{"formula": "K2MnCl5 (potassium manganese chloride)", "sg": "I4mm", "xc": "r2SCAN+SOC", "anisotropy constant K [MJ/m³]": 0.18, "magnetocrystalline energy [meV per magnetic atom]": 0.25, "magnetic anisotropy field HK [T]": 2.2, "magnetic hardness parameter √(K/(μ₀M_s²))": 2.29, "theoretical limit of the magnetic energy product (BH)_max [kJ/m³]": 9, "spin magnetization μ₀M [T]": 0.21}